Calculated properties

Task: estimate the r²SCAN+U result for monoclinic Rb₃Cu₂NiF₉ (space group C2, no. 5).
Answer: hull distance 13 meV/atom and D_calc 4.92 g cm⁻³

Task: estimate the r2SCAN result for BaCaLaBiO6 (space group P42/nnm).
Answer: hull distance 17 meV/atom, cohesive energy of the solid 5.34 eV per atom, D_calc 6.70 g cm⁻³ and SOC-corrected formation energy -2.560 eV per atom

Q: What does r2SCAN give for Ba3WO6 (space group R-3)?
A: The hull distance is 66 meV/atom, the cohesive energy of the solid is 5.99 eV per atom, the D_calc is 6.22 g cm⁻³ and the SOC-corrected formation energy is -2.868 eV per atom.

Q: What does r²SCAN+rVV10 give for Cs2Ce2SeS3 (space group P3m1)?
A: The hull distance is 2 meV/atom, the cohesive energy of the solid is 4.87 eV per atom and the D_calc is 4.65 g cm⁻³.

Q: What does r²SCAN+rVV10 give for orthorhombic BaLaAgTeSe₂ (space group Cmcm, no. 63)?
A: The hull distance is 40 meV/atom, the cohesive energy of the solid is 4.65 eV per atom, the D_calc is 5.91 g cm⁻³ and the SOC-corrected formation energy is -1.730 eV per atom.

Q: What does r2SCAN give for orthorhombic La₂SbS₅Br (space group Pnma, no. 62)?
A: The hull distance is 0.0 meV/atom, the cohesive energy of the solid is 4.58 eV per atom, the D_calc is 4.77 g cm⁻³ and the SOC-corrected formation energy is -1.628 eV per atom.

Task: estimate the r2SCAN result for cubic LiGdNiPb (space group F4̄3m, no. 216).
Answer: hull distance 73 meV/atom, cohesive energy of the solid 3.70 eV per atom, D_calc 9.74 g cm⁻³ and SOC-corrected formation energy -0.434 eV per atom

Q: What does r2SCAN give for hexagonal sodium lithium carbonate (space group P6̄2m, no. 189)?
A: The hull distance is 13 meV/atom, the cohesive energy of the solid is 5.07 eV per atom and the D_calc is 2.26 g cm⁻³.